Q: What does PET-OMAD-S (machine-learned potential) give for Ta3Cu2Al3 (P3m1)?
A: The lowest optical phonon at the zone centre (negative if imaginary) is 83.12 cm⁻¹.

Task: estimate the r²SCAN result for YMnPb (P6_3/mmc).
Answer: lowest optical phonon at the zone centre (negative if imaginary) -73.62 cm⁻¹